Simulation summary

compound, symmetry, functional, imaginary dielectric function ε_2 (interband only) at 3 eV, imaginary dielectric function ε_2 (interband only) at 5 eV
ScMgIrCu, F-43m, r2SCAN, 11, 12
TaNbCo4, F-43m, r2SCAN, 24, 9.5